DFT results

- BiCuRb2Cs3Sb (space group R3m, rhombohedral): PBEsol unit cell volume (hexagonal axes) 994.5 Å³, number of formula units Z 3, volume per atom 41.44 Å³
- Cu2BaTe2 (space group I4/mmm, tetragonal): TM unit cell volume 247.2 Å³, number of atoms in the cell 10, volume per atom 24.72 Å³
- Mo5AlTiTa (space group I4mm, tetragonal): PBEsol unit cell volume (Z = 2) 248.3 Å³
- Pt5Pd2Fe (space group I4/mmm, tetragonal): r2SCAN unit cell volume (Z = 2) 238.4 Å³, volume per atom 14.90 Å³